First-principles data

YPd<sub>2</sub>Ge<sub>2</sub> (space group I4/mmm), +1% uniaxial deformation along [100] by vdW-DF-C09 → DOS within ~0.2 eV of E<sub>F</sub> 0.499 states/eV per atom, E<sub>strained</sub> − E<sub>unstrained</sub> 0.220 meV atom⁻¹, stress along the uniaxial loading direction (positive for tension) 0.849 GPa
NbWSiC3 (space group P3m1) by DFT-HSE06 → DOS within ~0.2 eV of E<sub>F</sub> 0.287 states/eV per atom, VRH shear modulus G 94.55 GPa, aggregate Young's modulus Y (VRH) 250.2 GPa, c<sub>11</sub> 402.7 GPa, c<sub>12</sub> 131.8 GPa, c<sub>13</sub> 151.2 GPa
Ga<sub>4</sub>NAs<sub>3</sub> (space group Cm) by rSCAN → DOS within ~0.2 eV of E<sub>F</sub> 0.029 states/eV per atom
LaAlSi (space group P-6m2), in the LaAlGe lattice by DFT-r2SCAN → DOS within ~0.2 eV of E<sub>F</sub> 0.238 states/eV per atom
L12 VRh<sub>3</sub>, +2.4% uniaxial deformation along [001] by DFT-HSE06 → DOS within ~0.2 eV of E<sub>F</sub> 0.387 states/eV per atom, Fermi velocity averaged over the Fermi surface 6.472 10⁵ m/s, E<sub>strained</sub> − E<sub>unstrained</sub> 7.740 meV atom⁻¹, stress along the uniaxial loading direction (positive for tension) 8.064 GPa
TiFeO3 (space group R-3m), on the lattice of TiRuO3 by v2-sregTM → DOS within ~0.2 eV of E<sub>F</sub> 1.353 states/eV per atom, spin polarization near E<sub>F</sub> 3.40 %, highest spin magnetic moment among all atomic sites 2.359 Bohr magnetons; vs experiment: unstrained TiFeO3 (R-3): ordered moment = 4 μB (for Fe, approximate, neutron diffraction)
ScPtIn<sub>2</sub> (space group I4/mmm) by r2SCAN+SOC (remark: doubtful) → DOS within ~0.2 eV of E<sub>F</sub> 0.486 states/eV per atom
ZrTiNSe (space group R3m), in the ZrTiCSe lattice by DFT-PBEsol → DOS within ~0.2 eV of E<sub>F</sub> 0.586 states/eV per atom, Fermi velocity averaged over the Fermi surface 3.920 10⁵ m/s, intraband plasma frequency ω<sub>p</sub> (isotropic average) 4.337 eV, Drude plasma frequency for light polarized in the basal plane 4.443 eV, ω<sub>p</sub> ∥ c 4.117 eV, direction-averaged ρλ 12.03 10⁻¹⁶ Ω m²
Sc<sub>3</sub>RhNi<sub>2</sub>Sn<sub>3</sub> (10-10) (space group P-62m), 12.6 Å thick by DFT-PBEsol → DOS within ~0.2 eV of E<sub>F</sub> 0.626 states/eV per atom
Fe2Pd6Cu (space group Fmmm) by DFT-PBEsol → DOS within ~0.2 eV of E<sub>F</sub> 0.833 states/eV per atom, spin polarization near E<sub>F</sub> -63.23 %, highest spin magnetic moment among all atomic sites 3.214 Bohr magnetons
ScSi<sub>2</sub> (space group P6/mmm) by LDA (VWN) → DOS within ~0.2 eV of E<sub>F</sub> 0.614 states/eV per atom, Fermi velocity averaged over the Fermi surface 6.006 10⁵ m/s
IrCo<sub>7</sub> (11-20) (space group R-3m), 6.3 Å thick by DFT-r2SCAN (remark: doubtful: the cells may be in different spin or electronic states, so their differences needn't come from the stated change) → DOS within ~0.2 eV of E<sub>F</sub> 0.925 states/eV per atom, spin polarization near E<sub>F</sub> -55.73 %, highest spin magnetic moment among all atomic sites 2.124 Bohr magnetons
HfPtPdCu (space group I-4m2), (001)-plane biaxial strain: +0.8% by r2SCAN+SOC → DOS within ~0.2 eV of E<sub>F</sub> 0.354 states/eV per atom, Fermi velocity averaged over the Fermi surface 5.688 10⁵ m/s, E<sub>strained</sub> − E<sub>unstrained</sub> 1.554 meV atom⁻¹, average in-plane stress (tensile positive) 1.970 GPa
Ru<sub>4</sub>CuAl<sub>5</sub> (space group P4/mmm), -1.5% uniaxial deformation along [100] by AM05 → DOS within ~0.2 eV of E<sub>F</sub> 0.606 states/eV per atom
Ta<sub>5</sub>Pt (space group Cmmm) by BEEF-vdW → DOS within ~0.2 eV of E<sub>F</sub> 0.801 states/eV per atom
HfBiTe, atomically thin sheet by DFT-r2SCAN → DOS within ~0.2 eV of E<sub>F</sub> 0.439 states/eV per atom